First-principles data

Br2ClCsPb (Cmc21, orthorhombic) / GGA-PBEsol / hole eff. mass (directional harmonic avg.): 0.568 m0 / Hill shear modulus: 6.97 GPa / isotropic Young's modulus in the Voigt–Reuss–Hill (VRH) scheme: 18.39 GPa / maximum phonon frequency at Γ (simulation cell): 158.7 cm⁻¹ / ΔH_mix relative to CsPbBr3 (Cmcm) and CsPbCl3 (Cmcm): 5.561 meV atom⁻¹ / Hill-averaged Poisson ratio: 0.320
PbI2 on HfSSe / r²SCAN+rVV10 with HSE06 band edges / conduction band offset ΔEc (positive if lower in HfSSe): 0.541 eV
Ga3Ni5 (Cmmm, orthorhombic) / r2SCAN meta-GGA / maximum phonon energy: 37 meV
GaLa5 (C2/m, monoclinic) / r2SCAN meta-GGA / number of 5d electrons per lanthanum atom in filled states: 2.2 / centroid of the occupied La 5d PDOS (EF = 0): -1.03 eV / number of 4f electrons per lanthanum atom in filled states: 0.1 / centroid of the occupied La 4f PDOS (EF = 0): -0.68 eV / number of 4s electrons per gallium atom in filled states: 1.2 / centroid of the occupied Ga 4s PDOS (EF = 0): -6.00 eV
CaNi2O4 (C2/m, monoclinic) / r²SCAN+U / Curie point Tc: 27 K / magnetic transition temperature (MFA): 37 K / Weiss temperature: 37 K / bandwidth of the spin-wave dispersion: 33 meV / spin-wave stiffness coefficient: 48 meV Å² / exchange stiffness: 0.49 pJ/m
tetragonal calcium titanate (I4/mcm, tetragonal), applied [100]–[001] shear of +2.25% / PET-MAD-S 1.6 (machine-learned potential) / strain energy per atom: -2.763 meV atom⁻¹ / τ: 1.964 GPa
ordered Sr0.25Ca0.75Sn3 (P4/mmm, tetragonal) / r2SCAN meta-GGA / electric field gradient Vzz at Sr: 0.80 ×10²¹ V/m² / EFG asymmetry parameter η at the Sr site: 0.00 / absolute value of eQV_zz/h at the strontium nucleus: 5.88 MHz / highest nuclear quadrupole resonance frequency of strontium: 0.980 MHz
CrGaO6V2 (R3, rhombohedral) / r²SCAN+U / bulk-to-shear modulus ratio: 2.93 / P-wave velocity VP: 7.89 km/s / S-wave velocity VS: 3.82 km/s / Debye-averaged speed of sound: 4.29 km/s / TD: 594 K / κL,min: 1.9 W m-1 K-1
O4PuRb2 (I4/mmm, tetragonal) / r2SCAN meta-GGA / electron effective mass: 4.10 m0
CaPb2UO6 (P21/c), (001) surface, ending in PbO over O, from the bulk band edges / HSE06 hybrid DFT / surface electron affinity: 2.79 eV
C5H5FBrN (P21/m, monoclinic) / r²SCAN+D4 (remark: doubtful) / hole eff. mass (directional harmonic avg.): 2.558 m0
wurtzite beryllium oxide, interstitial antimony (Sb_i) diffusion, q = +3 / HSE06 hybrid DFT (remark: In r2SCAN a form with the displaced host atom further from the guest, or the host further rearranged, lies up to 0.1 eV below the lowest compact form) / energy barrier for three-dimensional migration: 2.12 eV
SbScTe(010) surface (Pnma, orthorhombic), 8.1 Å thick film / r2SCAN meta-GGA / work function Φ: 4.72 eV
Hg3SbI3 (Pm) / HSE06 hybrid DFT / calculated band gap Eg: 0.97 eV
CrNiPt2 (P4/mmm) / r2SCAN meta-GGA / ε2 at 0.5 eV excluding the intraband (Drude) term: 78 / ε2 at 0.75 eV excluding the intraband (Drude) term: 72 / ε2 at 1 eV excluding the intraband (Drude) term: 46 / ε2 at 1.25 eV excluding the intraband (Drude) term: 37 / ε2 at 1.5 eV excluding the intraband (Drude) term: 27 / ε2 at 2 eV excluding the intraband (Drude) term: 23
FeVO3 (P21/c) / r²SCAN+U / V–O nearest-neighbor distance: 1.71 angstrom / Fe–O nearest-neighbor distance: 1.99 angstrom
La3O6Y (C2/m, monoclinic) / HSE06 hybrid DFT / calculated minimum direct energy gap: 5.21 eV / calculated band gap including spin-orbit coupling: 5.02 eV
CaCsI6Y (P-31c, trigonal) / r²SCAN+rVV10 / absolute value of eQV_zz/h at the calcium nucleus: 0.163 MHz / highest nuclear quadrupole resonance frequency of calcium: 0.035 MHz / electric field gradient Vzz at Y: -1.13 ×10²¹ V/m² / EFG asymmetry parameter η at the Y site: 0.00 / electric field gradient Vzz at I: 11.7 ×10²¹ V/m² / EFG asymmetry parameter η at the I site: 0.99
sodium lutetium sulfide (R-3m, rhombohedral) / r2SCAN meta-GGA / avg. on-site spring constant k of Na: 35 N/m / avg. on-site spring constant k of Lu: 145 N/m / avg. on-site spring constant k of S: 109 N/m
BaO6SrWZn (F-43m, cubic) / r2SCAN meta-GGA / absolute value of eQV_zz/h at the oxygen nucleus: 1.58 MHz / highest nuclear quadrupole resonance frequency of oxygen: 0.465 MHz
AtMg2P (I-42d, tetragonal) / GGA-PBEsol / calculated minimum direct band gap: 1.544 eV
AgMg(110)/polar orthorhombic hafnia-type HfO2(210) / r²SCAN+rVV10 with HSE06 band edges / n-type barrier height: 1.77 eV
BiIrSe(110) surface (P213, cubic), Bi-terminated, with BiIrSe beneath / r2SCAN meta-GGA / work function Φ: 4.43 eV
tin(II) telluride (Pnma, orthorhombic), hydrogen at an interstitial site, at the allowed chemical potentials that minimize its formation energy / r²SCAN+rVV10 with HSE06 band edges (remark: further charges may be stable) / formation energy for EF in the middle of the band gap: 1.65 eV